With r²SCAN+rVV10 shifted to the HSE06 gap, we obtain for K2YPuSe4 (P2/m) a long-wavelength limit of the optical refractive index n∞ of 2.25, an electronic dielectric constant of 5.08, a 589 nm refractive index of 2.44, a long-wavelength Δn of 0.189, a birefringence at 589 nm of 0.320 and a direct absorption edge (α = 1 μm⁻¹) of 2.21 eV.
Calculations on KSr2IrH8 (P-3m1) with r²SCAN shifted to the HSE06 gap yield a long-wavelength limit of the optical refractive index n∞ of 1.96, an electronic dielectric constant of 3.83, a 589 nm refractive index of 2.03, a long-wavelength Δn of 0.006, a birefringence at 589 nm of 0.012 and an Abbe's number of 19.
With r²SCAN shifted to the HSE06 gap, we obtain for FeTeS (Pmn21) a long-wavelength limit of the optical refractive index n∞ of 3.80, an electronic dielectric constant of 14.5, a 589 nm refractive index of 5.00, a long-wavelength Δn of 0.378, a birefringence at 589 nm of 0.716 and a direct absorption edge (α = 1 μm⁻¹) of 2.12 eV.
Calculations on CsCdZnCl5 (C2/c) with r²SCAN+rVV10 shifted to the HSE06 gap yield a long-wavelength limit of the optical refractive index n∞ of 1.73, an electronic dielectric constant of 2.99, a 589 nm refractive index of 1.76, a long-wavelength Δn of 0.026, a birefringence at 589 nm of 0.029 and an Abbe's number of 37.